DFT results

Task: estimate the r²SCAN result for Ba2YInO5 in Cmc21.
Answer: calculated band-gap energy 3.08 eV

Task: estimate the r²SCAN result for AgLa3 in Imm2, #44.
Answer: calculated band-gap energy 0.00 eV

Task: estimate the r²SCAN result for Nb2Si in P6_3/mmc, #194.
Answer: calculated band-gap energy 0.00 eV

Q: What does GW (G0W0@r2SCAN) give for F6FeSc in R-3, #148?
A: The calculated band-gap energy is 6.59 eV.